| crystal | symmetry | case | theory | result |
|---|---|---|---|---|
| Zn9Ga2Al | P4/mmm | neutral Al vacancy, Al-rich | r2SCAN | E$_{form}$ 0.46 eV |
| Cu2MgIn2Se5 | Cm | - | LDA | mean atomic volume 24.1 Å3/atom |